Calculated properties

r2SCAN run on TiAl3-type TaGa₃, biaxial ε_∥ = +1.2%, (001) plane finished: electronic density of states near the Fermi level (within about 0.2 eV) = 0.166 states/eV per atom, strain energy = 4.607 meV per atom, mean in-plane normal stress in the tension-positive convention = 3.837 GPa
PBE run on Fe4 K2 O7 [P-31m, trigonal] finished: highest magnetic moment on any atom = 3.60 Bohr magnetons, J_s = 0.00 T, E(lowest non-FM order) − E(FM) = -322 meV per magnetic atom